DFT results

rhombohedral I2Sc2Se (R-3m, rhombohedral) by r2SCAN+rVV10 → energy above hull 0.0 meV/atom, cohesive energy 4.38 eV/atom, states at Fermi level 0.39 per eV per atom, unenhanced Sommerfeld coefficient 4.60 mJ/(mol K²), density 5.08 g/cm³, formation energy with spin-orbit coupling -1.562 eV/atom